{"formula": "BaNiIn", "sg": "P2_1/m", "xc": "r2SCAN+rVV10", "In 5p electron count per atom (filled states)": 2.7, "barycentre of the filled part of the In 5p band referenced to the Fermi energy [eV]": -2.07}
{"formula": "LuMn4Al8", "sg": "I4/mmm", "xc": "DFT-r2SCAN", "plasma frequency ωp [eV]": 2.64, "square root of the mean-square Fermi velocity [×10⁵ m/s]": 3.78, "ρ0λ product [×10⁻¹⁶ Ω m²]": 28.2, "lowest Drude plasma frequency [eV]": 2.32, "largest principal value of ωp [eV]": 3.17, "best-axis ρλ [×10⁻¹⁶ Ω m²]": 19.1}
{"formula": "RbAuF6", "sg": "R-3", "xc": "DFT-r2SCAN", "average vibrational frequency of the rubidium atoms [cm⁻¹]": 74, "average vibrational frequency of the gold atoms [cm⁻¹]": 191, "average vibrational frequency of the fluorine atoms [cm⁻¹]": 315}
{"formula": "VFeNi6", "sg": "P4/mmm", "xc": "DFT-r2SCAN", "remark": "metallic, and in good metals electrons carry most of the heat", "Pugh's ductility index (B/G)": 2.04, "longitudinal acoustic velocity [km/s]": 6.52, "speed of sound (transverse waves) [km/s]": 3.55, "average acoustic velocity [km/s]": 3.96, "Debye temp. [K]": 533, "κ_min [W/m-K]": 1.5}
{"formula": "Cs2BaPa2O7", "sg": "I4/mmm", "xc": "DFT-r2SCAN", "Cs 5p electron count per atom (filled states)": 5.9, "DOS-weighted average of E − E_VBM over occupied Cs 5p states [eV]": -7.41, "Ba 5p electron count per atom (filled states)": 5.9, "DOS-weighted average of E − E_VBM over occupied Ba 5p states [eV]": -11.33, "Pa 6d electron count per atom (filled states)": 1.7, "DOS-weighted average of E − E_VBM over occupied Pa 6d states [eV]": -2.93}
{"formula": "Ti3Ge(100) slab", "sg": "Cmcm", "case": "9.0 Å film", "xc": "HSE12s", "theoretical bandgap energy [eV]": 0.00}
{"formula": "Y4Zr4O5N4I6", "sg": "P-4m2", "xc": "r2SCAN+rVV10", "density [g/cm3]": 5.19, "energy relative to the most stable decomposition products [meV/atom]": 35, "cohesion energy [eV/atom]": 6.15}
{"formula": "TlAuUS3", "sg": "Cmcm", "xc": "r2SCAN+rVV10", "electric field gradient Vzz at Tl [×10²¹ V/m²]": 11.6, "electric field gradient asymmetry η at the thallium nucleus": 0.63}
{"formula": "NbVO4", "sg": "Cmm2", "xc": "r2SCAN+U", "modulus of rigidity (G) [GPa]": 85.4, "E-modulus [GPa]": 225, "Poisson's ratio (μ)": 0.32, "density [g/cm3]": 5.17, "bulk modulus B [GPa]": 197, "universal anisotropy factor AU": 1.2}
{"formula": "ZrW5Mo6", "sg": "Immm", "xc": "DFT-r2SCAN", "lightness in the CIE L*a*b* color space": 79, "CIELAB red-green coordinate a*": 2, "b*": 0.00, "CIELAB chroma": 2}
{"formula": "Pt6Cu5Ga", "sg": "Immm", "xc": "DFT-r2SCAN", "unscreened Drude ħω_p [eV]": 6.15, "minimum unscreened ħω_p over polarizations [eV]": 5.91, "LSPR quality factor −ε′/ε″ (λ = 633 nm)": 0.36, "solar absorptivity of the opaque material [%]": 33, "VLT (10 nm film) [%]": 27, "spectral width of the indefinite-permittivity range [eV]": 0.00}
{"formula": "Li3PrSb2", "sg": "P-3m1", "case": "electrons in the conduction band", "xc": "r2SCAN+SOC", "remark": "The undoped crystal's own electrons and holes change the coefficient by 10 μV/K or more up to 10²⁰ per cm³ at 300 K, up to 10²⁰ at 600 K and up to 10²⁰ at 900 K, and the second set's often at heavier doping and lower temperature too. Those values hang on the overlap, and on giving electrons and holes the same relaxation time. r2SCAN can close a real gap. In the DFT code and without spin-orbit coupling, HSE06 gives these bands a gap of 0.07 eV", "Seebeck coefficient at 900 K and a carrier concentration of 1e+18 cm⁻³ [μV K⁻¹]": -32, "Seebeck coefficient at 900 K and a carrier concentration of 1e+19 cm⁻³ [μV K⁻¹]": -38, "Seebeck coefficient at 900 K and a carrier concentration of 1e+20 cm⁻³ [μV K⁻¹]": -89, "Seebeck coefficient at 900 K and a carrier concentration of 1e+21 cm⁻³ [μV K⁻¹]": -100}
{"formula": "Ca2TaN3", "sg": "C2/c", "xc": "HSEsol+SOC", "theoretical bandgap energy [eV]": 2.19}
{"formula": "MgTa2N4(001) slab", "sg": "Cmcm", "case": "half a plane of MgN termination above N, from the bulk band edges", "xc": "DFT-HSE06", "E_vac − E_VBM [eV]": 6.40}
{"formula": "GaAl2Sb3", "sg": "C222", "xc": "mBJ", "theoretical minimum direct energy gap [eV]": 1.354}
{"formula": "BaFeP", "sg": "P4/nmm", "xc": "r2SCAN+rVV10", "resistivity–mean free path product along the worst axis [×10⁻¹⁶ Ω m²]": 65.5}